Simulation summary

According to r2SCAN, PtSnSe [P2$_{1}$3, No. 198] has an electron Frohlich coupling of 0.367, an electron polaron binding of 7.7 meV, an electron polaron mass of 1.5 m_e, a hole Frohlich coupling of 0.177, a hole polaron binding of 3.7 meV and a hole polaron mass of 0.32 m_e.
According to r²SCAN+rVV10 and r²SCAN, SnGeOF2 [C2/m] has an electron Frohlich coupling of 3.52, an electron polaron binding of 164 meV, a hole Frohlich coupling of 3.87, a hole polaron binding of 181 meV and a mean longitudinal polar phonon of 44 meV.
According to r2SCAN, K4Al3Si3O12Cl [P-43n] has an electron Frohlich coupling of 2.67, an electron polaron binding of 164 meV, an electron polaron mass of 0.90 m_e and a mean longitudinal polar phonon of 59 meV.
According to r2SCAN, Ge$_{2}$ON$_{2}$ [Imm2, No. 44] has an electron Frohlich coupling of 0.959, an electron polaron binding of 76 meV, an electron polaron mass of 0.40 m_e, a hole Frohlich coupling of 2.11, a hole polaron binding of 169 meV and a hole polaron mass of 2.3 m_e.
According to r2SCAN, CsH$_{3}$P$_{2}$O$_{6}$ [P-1, No. 2] has an electron Frohlich coupling of 5.87 and a mean longitudinal polar phonon of 63 meV.
According to r2SCAN, KMgP [P4/nmm, No. 129] has an electron Frohlich coupling of 0.889, an electron polaron binding of 30 meV, an electron polaron mass of 0.28 m_e and a mean longitudinal polar phonon of 34 meV.
According to r²SCAN+rVV10 and r²SCAN, SrCu2F8 [C2/m] has an electron Frohlich coupling of 7.24 and a mean longitudinal polar phonon of 32 meV.
At the r²SCAN+rVV10 and r²SCAN level, PtSnS4 [C2/m] shows an electron Frohlich coupling of 0.588, an electron polaron binding of 16 meV, an electron polaron mass of 0.72 m_e and a mean longitudinal polar phonon of 27 meV.
At the r2SCAN level, Ca$_{3}$Ga$_{2}$O$_{6}$ [I4/mmm, No. 139] shows an electron Frohlich coupling of 2.52, an electron polaron binding of 144 meV, an electron polaron mass of 0.72 m_e, a hole Frohlich coupling of 4.58, a hole polaron binding of 272 meV and a mean longitudinal polar phonon of 55 meV.
According to r2SCAN, Ta$_{2}$Ru$_{3}$Sn$_{2}$ [R3m, No. 160] has an electron Frohlich coupling of 0.246, an electron polaron binding of 7.6 meV, an electron polaron mass of 0.33 m_e, a hole Frohlich coupling of 0.381, a hole polaron binding of 12 meV and a hole polaron mass of 0.77 m_e.
At the r²SCAN+rVV10 and r²SCAN level, CH$_{3}$NH$_{3}$AsO$_{2}$·H$_{2}$O [P2$_{1}$, No. 4] shows an electron Frohlich coupling of 4.95, an electron polaron binding of 299 meV, a hole Frohlich coupling of 5.67 and a mean longitudinal polar phonon of 58 meV.
According to r2SCAN, Y$_{2}$RhSbO$_{7}$ [Imma, No. 74] has an electron Frohlich coupling of 1.89, an electron polaron binding of 110 meV, an electron polaron mass of 1.1 m_e, a hole Frohlich coupling of 2.76, a hole polaron binding of 164 meV and a hole polaron mass of 3.0 m_e.
According to r2SCAN, TlCuHfS3 [Cmcm] has an electron Frohlich coupling of 1.87, an electron polaron binding of 48 meV, an electron polaron mass of 1.0 m_e, a hole Frohlich coupling of 2.12, a hole polaron binding of 53 meV and a hole polaron mass of 1.4 m_e.
According to r2SCAN, SrAg$_{2}$O$_{4}$ [I4$_{1}$/a, No. 88] has an electron Frohlich coupling of 1.51, an electron polaron binding of 65 meV, an electron polaron mass of 3.3 m_e and a mean longitudinal polar phonon of 42 meV.
According to r2SCAN, silver hexafluorogermanate (Ag$_{2}$GeF$_{6}$) [P2$_{1}$/c, No. 14] has an electron Frohlich coupling of 3.98, an electron polaron binding of 139 meV, an electron polaron mass of 1.3 m_e, a hole Frohlich coupling of 19.7 and a mean longitudinal polar phonon of 33 meV.
According to r2SCAN, AgMgGaF$_{6}$ [P-31c, No. 163] has an electron Frohlich coupling of 3.88, an electron polaron binding of 171 meV, an electron polaron mass of 1.3 m_e and a mean longitudinal polar phonon of 42 meV.
At the r2SCAN level, Li6Sr3Ta2O11 [Pmma] shows an electron Frohlich coupling of 3.50, an electron polaron binding of 252 meV, an electron polaron mass of 2.8 m_e, a hole Frohlich coupling of 5.57 and a mean longitudinal polar phonon of 68 meV.
According to r2SCAN, RhSbSe [P2$_{1}$3, No. 198] has an electron Frohlich coupling of 0.394, an electron polaron binding of 10 meV, an electron polaron mass of 2.4 m_e, a hole Frohlich coupling of 0.151, a hole polaron binding of 3.9 meV and a hole polaron mass of 0.37 m_e.
At the r2SCAN level, alpha-sodium disulfide shows an electron Frohlich coupling of 2.44, an electron polaron binding of 78 meV, an electron polaron mass of 0.89 m_e, a hole Frohlich coupling of 3.30, a hole polaron binding of 104 meV and a hole polaron mass of 3.0 m_e.
According to r2SCAN, KErP$_{2}$S$_{7}$ [P2$_{1}$/c, No. 14] has an electron Frohlich coupling of 4.11, an electron polaron binding of 105 meV, an electron polaron mass of 7.3 m_e, a hole Frohlich coupling of 4.77, a hole polaron binding of 124 meV and a mean longitudinal polar phonon of 24 meV.
At the r2SCAN level, Li3VO4·6H2O [R3] shows an electron Frohlich coupling of 11.2 and a mean longitudinal polar phonon of 81 meV.
At the r2SCAN level, Ba2TiGe2O8 [P4bm] shows an electron Frohlich coupling of 7.91, a hole Frohlich coupling of 10.1 and a mean longitudinal polar phonon of 34 meV.
According to r2SCAN, zirconium diselenide (ZrSe$_{2}$) [P2$_{1}$/m, No. 11] has an electron Frohlich coupling of 0.543, an electron polaron binding of 16 meV, an electron polaron mass of 0.46 m_e and a mean longitudinal polar phonon of 30 meV.
At the r2SCAN level, Hf3ZrO8 [I-42m] shows an electron Frohlich coupling of 3.07, an electron polaron binding of 194 meV, an electron polaron mass of 2.0 m_e and a mean longitudinal polar phonon of 60 meV.